Computed values

- A15 Nb3Au: SCAN Nb spin moment 0.13 μ_B